DFT results

Calculations on Cd5HgZn2Se8 in P3m1, #156 with r2SCAN yield a lattice constant a of 4.248 Å, a c-axis lattice parameter of 28.04 Å, a density of 5.779 g/cm3 and an average distance from each atom to its closest neighbor of 2.587 Å.

Calculations on Ca4TeSF4 in Cmmm (+1.2% uniaxial strain along [010]) with r2SCAN yield a lattice constant a of 5.419 Å, a lattice constant b of 12.47 Å, a c-axis lattice parameter of 5.420 Å, a density of 3.590 g/cm3, an average distance from each atom to its closest neighbor of 2.514 Å and a minimum distance from Ca to its nearest neighbors of 2.331 Å.